formula & symmetry & system & theory & remark & result \\
\hline
ordered Cd$_{0.5}$Zn$_{0.5}$Te & Cm & antisite Te on the Cd sublattice, Wyckoff position 2a (0.24, 0, 0.74) & r2SCAN+rVV10 with HSE06 band edges & further charges may be stable & unpaired electrons (charge +2) 0.00; unpaired electrons (charge +1) 1; unpaired electrons (charge 0) 0.00; unpaired electrons (charge -2) 0.00 \\
Cu2GaBS4 & I-4 & S vacancy & r2SCAN with HSE06 band edges & further charges may be stable & unpaired electrons (charge +2) 0.00; unpaired electrons (charge 0) 0.00; unpaired electrons (charge -1) 1; unpaired electrons (charge -2) 0.00 \\
Lu3ScO6 & R-3 & Cl on O's site, site 18f at 0.03 0.21 0.4 & r2SCAN with HSE06 band edges & - & unpaired electrons (charge +1) 0.00; unpaired electrons (charge 0) 1; unpaired electrons (charge -1) 0.00 \\
Na$_{2}$MgSi$_{5}$O$_{12}$ & P2/c & antisite Si on the Mg sublattice & r2SCAN with HSE06 band edges & further charges may be stable & unpaired electrons (charge +2) 0.00; unpaired electrons (charge +1) 1; unpaired electrons (charge 0) 0.00 \\
K3VO3S & P21/m & N on S's site & r2SCAN with HSE06 band edges & - & unpaired electrons (charge +1) 2; unpaired electrons (charge 0) 1; unpaired electrons (charge -1) 0.00 \\
δ-BiB$_{3}$O$_{6}$ & - & interstitial B & r2SCAN with HSE06 band edges & further charges may be stable & unpaired electrons (charge +3) 0.00; unpaired electrons (charge +1) 0.00 \\
monazite-type BiPO4 & P21/c & Zr on Bi's site & r2SCAN with HSE06 band edges & further charges may be stable & unpaired electrons (charge +1) 0.00; unpaired electrons (charge 0) 1 \\